Calculated properties

r2SCAN gives V7W6 (R-3m) a worst-axis ρ0λ of 24.7 ×10⁻¹⁶ Ω m².
r2SCAN predicts that the (110) surface of CsBC3BrF9 (P213) (ending in F (out of CF) over half a plane of F, half a plane of F, half a plane of F, F, C (out of CF) and C, from the bulk band edges) has a surface ionisation energy of 7.95 eV.
r2SCAN predicts that the (001) surface of Zr2Sb (I4/mmm) (ending in Zr over Sb) has a surface energy per unit area of 1.28 J/m^2.
PET-OMat-S (machine-learned potential) gives Ni3Au4 (#8) a B0 of 155 GPa.
Meep, on r2SCAN+rVV10 predicts that A15 CoV3 (gap: HSE06) has a two-pitch best-focus delta of the mask of 14.4 nm and an image contrast of the mask's dense lines of 91.8 %.
HSE06 with spin–orbit coupling gives p-type conduction in Cu2BaSe2 (#139) a thermoelectric power at 600 K and a carrier density of 1e+18 cm⁻³ of 577 μV/K, a thermoelectric power at 600 K and a carrier density of 1e+19 cm⁻³ of 382 μV/K, a thermoelectric power at 600 K and a carrier density of 1e+20 cm⁻³ of 214 μV/K and a thermoelectric power at 600 K and a carrier density of 1e+21 cm⁻³ of 124 μV/K.
r2SCAN+rVV10 with HSE06 band edges predicts that I4/mmm In(101) on top of P63/mmc WSe2(0001) (remark: this method failed a lab check: a barrier's change between two metals on one substrate) has an electron Schottky barrier of 0.29 eV and a hole Schottky barrier of 1.12 eV.
HSE06 with spin–orbit coupling gives p-type conduction in Sr2BaAsN (#123) a thermoelectric power at 300 K and a carrier density of 1e+18 cm⁻³ of 414 μV/K, a thermoelectric power at 300 K and a carrier density of 1e+19 cm⁻³ of 226 μV/K, a thermoelectric power at 300 K and a carrier density of 1e+20 cm⁻³ of 90 μV/K and a thermoelectric power at 300 K and a carrier density of 1e+21 cm⁻³ of 46 μV/K.
optB88-vdW gives Mo6Ta5Zr (#12) a density of states N(E) averaged over approximately EF ± 0.4 eV of 0.898 states/eV per atom.
HSE06 predicts that Ni2Sn3 (P-3m1) has a density of states N(E) averaged over approximately EF ± 0.2 eV of 0.379 states/eV per atom.
HSE06 predicts that Ag4Mg2Sr5Ba (#139) has a volume of 33.8 Å³ per atom.
HSE06 predicts that Rb4NaGeO3N2H3 (#2) has a calculated band gap Eg of 3.33 eV.
r2SCAN gives Zn3Sr4Si5 (#187) a volume-normalized absorption cross section of a small nanosphere in water (400–700 nm) of 16 μm²/μm³ and a volume-normalized absorption cross section of a small nanosphere in water (700–1350 nm) of 6.4 μm²/μm³.
G₀W₀@r2SCAN (with r2SCAN's spin-orbit coupling added) gives PbHfO3 (lead hafnate) (#161) a calculated spin-orbit-corrected G0W0 minimum direct gap of 4.23 eV and a calculated ΔEg (direct minus fundamental, SOC-corrected G0W0) of 0.00 eV.
r2SCAN+U predicts that Mn2CoLi3O6 (#5) has a formation energy from the elements of -2.00 eV/atom.
r2SCAN+rVV10 gives C15H20BrNO3 (#4) a main component Vzz of the EFG tensor at N of 10.7 ×10²¹ V/m², a N quadrupolar asymmetry parameter ηQ of 0.91, a magnitude of the N quadrupole coupling constant of 5.30 MHz, a highest N NQR frequency of 5.18 MHz, a main component Vzz of the EFG tensor at Br of 74.1 ×10²¹ V/m² and a Br quadrupolar asymmetry parameter ηQ of 0.11.
r2SCAN+rVV10 with HSE06 band edges gives a P212121 GeF2(011)/Fm-3m Xe(110) stack a valence band lineup (film measured from the substrate) of 0.61 eV and a conduction band lineup (film measured from the substrate) of -1.21 eV.
r2SCAN predicts that SrBa2SbO6 (#148) has a main component Vzz of the EFG tensor at Ba of 4.05 ×10²¹ V/m², a Ba quadrupolar asymmetry parameter ηQ of 0.00, a magnitude of the Ba quadrupole coupling constant of 23.1 MHz, a highest Ba NQR frequency of 11.6 MHz, a main component Vzz of the EFG tensor at Sr of 2.88 ×10²¹ V/m² and a Sr quadrupolar asymmetry parameter ηQ of 0.00.
r2SCAN predicts that SnGa3Y4 (#25) has a volume scaling exponent of the magnetic moment of 0.05 and a K of 71.8 GPa.
HSE06 with spin–orbit coupling gives p-type conduction in Ga2SrTe4 (#97) a (PF/τ)_max (300 K, abs(S) ≥ 100 μV/K) of 4.3 ×10¹⁰ W/(m K² s) and a (PF/τ)_max (600 K, abs(S) ≥ 100 μV/K) of 14 ×10¹⁰ W/(m K² s).
r2SCAN+rVV10 gives C7H5N3OS (P21/c) a formation energy from the elements of -0.03 eV/atom.
r2SCAN+rVV10 predicts that GdCeH2Br4 (#187) has a mh* (ab plane) of 15 m0.
MACE-MPA-0 (machine-learned potential) predicts that MnCo2 (#140) has a volume of 11.2 Å³ per atom.
r2SCAN with HSE06 band edges gives the point defect Mg_Li in Pb3Li14Rb2O14 (#71) (at (0, 0.34, 0), Wyckoff 4g, synthesis conditions most conducive to this defect) (remark: further charges may be stable) a defect formation energy at mid-gap of 0.53 eV.